First-principles data

BeZnGe2As4 (I-42m), start: HSE06 by G0W0@HSE06 -> lowest direct HSE06+G0W0 bandgap 1.04 eV, excess of the smallest direct quasiparticle bandgap over the fundamental one in one-shot GW from HSE06 0.26 eV
CrTiSbO6 (P42nm) by r²SCAN+U -> magnetic moment 0.0 Bohr magnetons per atom